Y4PdTe4 (P-43m, no. 215) by r2SCAN, from the optical spectrum -> free-carrier plasma energy 4.78 eV
Sr3FeO4Cl (P4/nmm, no. 129) by r2SCAN -> magnetic moment per atom 0.00 μB/atom
NaPCO (R3m, no. 160) by vdW-DF-C09 -> direction-averaged hole mass mh (harmonic mean) 1.213 m_e
Li5MgAlSn (R3m), no spin by r2SCAN -> ρ_calc 2.33 g/cm^3, energy of cohesion 2.30 eV atom⁻¹, DOS at the Fermi level 0.301 per eV per atom
bcc Fe (Im-3m, no. 229) by r2SCAN -> formation energy per atom 0.00 eV atom⁻¹
MoOs5Si4 (P4/mmm) by r2SCAN -> ρ_calc 14.73 g/cm^3, ΔE vs. competing phases 28 meV atom⁻¹, energy of cohesion 6.78 eV atom⁻¹, DOS at the Fermi level 0.33 per eV per atom
ScAu4 (I4/m, no. 87) by PET-OMAD-S (machine-learned potential) -> elastic stiffness constant C44 66.87 GPa, Hill-averaged Poisson ratio 0.353, aggregate compressional wave velocity VP 3.553 km/s, polycrystalline shear wave velocity 1.693 km/s, Debye temperature ΘD from the average sound velocity 219.7 K
La2P (R-3m) by r2SCAN+rVV10 -> formation energy per atom -1.13 eV atom⁻¹